formula  symmetry  system  theory  result
Sc3Ru2Tl  P4/mmm  on the lattice of Sc3Ru2Al  r2SCAN meta-GGA  average distance from each atom to its closest neighbor 2.767 Å; mean distance between the thallium site and the 14 closest atoms 3.129 Å
AgCuZnSnTe4  I-4  in the AgCuZnGeTe4 lattice  r2SCAN meta-GGA  average distance from each atom to its closest neighbor 2.591 Å; mean distance between the tin site and the 4 closest atoms 2.775 Å
CHN5O3  Cc  ε = -2.4% along [001], all other strain components zero  HSE06+D3  average distance from each atom to its closest neighbor 1.221 Å; smallest first-neighbour distance of oxygen 1.015 Å; longest O–X distance (X = first-shell neighbor) 1.218 Å